Simulation summary

Cs<sub>2</sub>KRh(CN)<sub>6</sub> (space group P2<sub>1</sub>/c, monoclinic) was studied in r2SCAN, where its rms displacement along one axis at 0 K (Cs) equals 0.058 Å, its rms displacement along one axis at 0 K (K) equals 0.066 Å, its rms displacement along one axis at 0 K (Rh) equals 0.045 Å, its rms displacement along one axis at 0 K (C) equals 0.072 Å and its rms displacement along one axis at 0 K (N) equals 0.092 Å.

Ba<sub>8</sub>Cu<sub>3</sub>In<sub>4</sub>N<sub>5</sub> (space group Immm, orthorhombic) was studied in r²SCAN+rVV10, where its mean interband ε2 from 800 to 2500 nm equals 7.6.

MgIn5S8 (space group F-43m) was studied in r2SCAN, where its density equals 4.37 g/cm³, its energy above competing phases equals 38 meV/atom, its cohesive energy equals 3.53 eV/atom and its states at Fermi level equals 0.20 per eV per atom.

Within r2SCAN, Al<sub>5</sub>RhTe<sub>3</sub>O<sub>18</sub> (space group Cmm2, orthorhombic) is found to have a bulk modulus of 228 GPa.

Within r2SCAN, CoSn<sub>2</sub> (cobalt distannide) (space group Fm-3m, cubic) is found to have an interband ε2 (0.5 eV) of 19, an interband ε2 (0.75 eV) of 14, an interband ε2 (1 eV) of 15, an interband ε2 (1.25 eV) of 14, an interband ε2 (1.5 eV) of 14 and an interband ε2 (2 eV) of 26.

CaMg<sub>2</sub>BiP (space group P3m1, trigonal) was studied in r²SCAN+rVV10, where its electron mass (in the ab plane) equals 0.29 m_e and its electron mass (along c) equals 2.8 m_e.

Within r2SCAN, V<sub>14</sub>Al (space group P4<sub>2</sub>/mnm, tetragonal) is found to have a volume of 14 Å³ per atom.

C<sub>8</sub>H<sub>20</sub>Br<sub>2</sub>N<sub>2</sub> (space group P2<sub>1</sub>/c, monoclinic) was studied in r²SCAN with spin–orbit coupling, where its valence spin splitting equals 0.00 meV, its valence spin splitting coefficient α equals 0.00 eV Å, its conduction spin splitting equals 0.00 meV and its conduction spin splitting coefficient α equals 0.00 eV Å.

Within r²SCAN+rVV10, OsOBr2 (space group Immm) is found to have a hole mass (along a) of 0.14 m_e, a hole mass (along b) of 7.2 m_e and a hole mass (along c) of 14 m_e.

Hf<sub>2</sub>V<sub>3</sub>Fe (space group P6<sub>3</sub>/mmc, hexagonal) was studied in r²SCAN with spin–orbit coupling, where its orbital moments (spins along c, Fe) equals 0.049 μB and its orbital moments (spins along a, Fe) equals 0.030 μB.

Within r2SCAN, Sr<sub>3</sub>AlTi<sub>2</sub>O<sub>9</sub> (space group P-3m1, trigonal) is found to have a colour CIELAB (L*) of 41, a colour CIELAB (a*) of -1, a colour CIELAB (b*) of -6 and a colour CIELAB (C*) of 6.

Within r2SCAN, Y3NiGa5 (space group P-62m) is found to have a field gradient Vzz (Y) of -4.92 ×10²¹ V/m², a field gradient's asymmetry (Y) of 0.03, a field gradient Vzz (Ni) of 3.11 ×10²¹ V/m², a field gradient's asymmetry (Ni) of 0.00, a quadrupole coupling size (Ni) of 12.2 MHz and a highest NQR line (Ni) of 6.08 MHz.